{"formula": "orthorhombic CuBaF5", "sg": "Immm, No. 71", "xc": "hybrid DFT (HSE06)", "computed least direct gap [eV]": 2.47, "computed band gap with spin-orbit coupling [eV]": 2.47}